DFT results

Task: estimate the r2SCAN result for Li4RuTcO6 [C2].
Answer: abs(C_Q) for Tc 14.1 MHz and highest zero-field quadrupole resonance frequency of the Tc nuclei 2.20 MHz

Q: What does r2SCAN give for Mo2Zn9Al3 [No. 164]?
A: The abs(C_Q) for Al is 18.3 MHz and the highest zero-field quadrupole resonance frequency of the Al nuclei is 5.34 MHz.

Q: What does r2SCAN+rVV10 give for RbInZrBr6 [No. 163]?
A: The abs(C_Q) for In is 40.6 MHz, the highest zero-field quadrupole resonance frequency of the In nuclei is 6.77 MHz, the electric field gradient V_zz at Zr is 0.162 ×10²¹ V/m², the Zr quadrupolar asymmetry parameter η_Q is 0.00, the abs(C_Q) for Zr is 0.691 MHz and the highest zero-field quadrupole resonance frequency of the Zr nuclei is 0.207 MHz.

Task: estimate the r2SCAN+U+rVV10 result for Rb2NiCl7 [No. 15].
Answer: abs(C_Q) for Ni 3.16 MHz and highest zero-field quadrupole resonance frequency of the Ni nuclei 1.82 MHz